DFT results

We ran BEEF-vdW on Lu3ScNi2Ga2 [I4mm, No. 107] (remark: doubtful: it includes the strain energy of another functional's geometry) and found that its mixing energy relative to Sc2NiGa and Lu2NiGa in the P4/mmm structure is 6.827 meV/atom.